Computed values

With r2SCAN+rVV10, we obtain for BiMo2O10 in No. 11 an electron effective mass of 18.00 m_e.
With sX-LDA, we obtain for CuK5P2 in No. 166 an electron effective mass of 0.21 m_e.
Calculations on BiSm3Na4Se8 in No. 166 with r2SCAN+rVV10 yield an electron effective mass of 0.66 m_e.
Calculations on LiTlI4O12 in No. 2 with r2SCAN+rVV10 yield an electron effective mass of 1.40 m_e.
Calculations on AgRbS in No. 194 with SCAN yield an electron effective mass of 0.13 m_e.
Calculations on ZnCdC2N4 in P-3m1 (3 + 3 superlattice) with BEEF-vdW yield an electron effective mass of 0.66 m_e.
With r²SCAN, we obtain for PdK2O2 in No. 71 an electron effective mass of 3.40 m_e.
With HSE06, we obtain for InZnCsCl6 in No. 149 an electron effective mass of 0.65 m_e.
Calculations on C4H10N2O4 in Pccn (-2% biaxial strain in the (010) plane) with rVV10 yield an electron effective mass of 3.53 m_e.
Calculations on Rb2Te2O7 in No. 55 with r²SCAN yield an electron effective mass of 0.54 m_e.
With PBEsol, we obtain for TiO2(B) in No. 12 (-0.5% strain applied along the [100] axis) an electron effective mass of 1.99 m_e. As measured, unstrained TiO2 (anatase, I41/amd) has an electron mass of 1 m_e (single crystal).
Calculations on BiY6O12 in No. 148 with r²SCAN yield an electron effective mass of 7.70 m_e.
Calculations on MnTl3Na3Cl8 in No. 166 with r2SCAN+U+rVV10 yield an electron effective mass of 0.63 m_e.
With r²SCAN, we obtain for wurtzite-derived Mg2SbN3 in No. 36 an electron effective mass of 0.25 m_e.
With HLE16, we obtain for Al2MgSe4 in No. 121 an electron effective mass of 0.30 m_e.
Calculations on La2Zr2O7 in Fd-3m (+1% biaxial strain in the (001) plane) with HSE06 yield an electron effective mass of 0.84 m_e.